DFT results

Q: What does PBEsol+SOC give for TbPdC2 (Amm2)?
A: The calculated band gap is 0.0 eV.

Q: What does TASK give for monoclinic Ag2 Ba1 F8 Ti1 (P2/m) (-1.5% (100) biaxial strain)?
A: The calculated band gap is 2.3 eV.

Q: What does HSE06 give for trigonal Fe1 O6 Pu1 Tl1 (P-31c)?
A: The calculated band gap is 2.2 eV.

Task: estimate the HSE06 result for rhombohedral Fr1 La1 S2 (R-3m).
Answer: calculated band gap 3.3 eV

Task: estimate the M08-HX result for tetragonal Au1 B1 Se2 (I-42d).
Answer: calculated band gap 4.5 eV

Task: estimate the HSE06 result for rhombohedral Br6 Cs1 In2 La1 (R3).
Answer: calculated band gap 3.9 eV

Q: What does HSE12+SOC give for monoclinic ordered CaAl<sub>1.5</sub>Ga<sub>2.5</sub> (Pm)?
A: The calculated band gap is 0.0 eV.

Task: estimate the HSE06 result for hexagonal C1 Sn1 Ti1 Zr1 (P6<sub>3</sub>mc).
Answer: calculated band gap 0.0 eV

Task: estimate the HSE06 result for triclinic Cl8 Cs1 H2 P1 (P-1).
Answer: calculated band gap 3.4 eV

Q: What does HSE06 give for In2CS (I-42d)?
A: The calculated band gap is 1.4 eV.

Q: What does HSE12s give for Cu2CdSnSe2Te2 (Fmm2) (remark: doubtful)?
A: The calculated band gap is 0.7 eV.

Q: What does r²SCAN+rVV10 give for RbHfF5 (P21/c)?
A: The calculated band gap is 7.5 eV.

Task: estimate the r2SCAN result for Ca4Zn2N (I41/amd).
Answer: calculated band gap 0.0 eV

Task: estimate the PBEsol result for tetragonal Bi2 O2 Te1 (I4/mmm) (under biaxial strain of +1.6% in the (001) plane, other dimensions fixed).
Answer: calculated band gap 0.0 eV

Task: estimate the HSE06 result for triclinic C<sub>14</sub>H<sub>17</sub>N<sub>5</sub>O (P-1).
Answer: calculated band gap 3.1 eV

Q: What does HSE06 give for rhombohedral Br1 F6 Rb1 (R-3)?
A: The calculated band gap is 5.2 eV.

Q: What does PBEsol give for triclinic Bi1 Br5 I1 Na2 Tl1 (P1)?
A: The calculated band gap is 2.5 eV.

Q: What does r2SCAN give for Y2Au3Ga5 (Cmc21)?
A: The calculated band gap is 0.0 eV.

Task: estimate the WC result for monoclinic Cu1 In2 Pd1 Sn4 (P2/m).
Answer: calculated band gap 0.0 eV

Task: estimate the r2SCAN result for triclinic Cu1 Ge2 O7 Rb4 (P-1).
Answer: calculated band gap 1.8 eV

Task: estimate the optB86b-vdW result for 1T-PtS2 (P-3m1).
Answer: calculated band gap 0.7 eV
In experiments on it, the band gap is 0.95 eV.

Q: What does HSE06 give for tetragonal Cu1 Mg30 O32 Sr1 (P4/mmm)?
A: The calculated band gap is 4.0 eV.

Q: What does HSE06 give for rhombohedral Al1 Ga1 Se3 (R32)?
A: The calculated band gap is 0.9 eV.

Task: estimate the r²SCAN+U result for monoclinic Cr1 F8 V1 (P2<sub>1</sub>/c).
Answer: calculated band gap 1.6 eV